Simulation summary

HSE predicts that Ca2LaTaO6 in No. 12 has a conventional cell volume (20 atoms) of 285.3 Å³. r2SCAN+U predicts that Ca2CuO3 (dicalcium cuprate) in No. 71 has a conventional cell volume (12 atoms) of 149.2 Å³.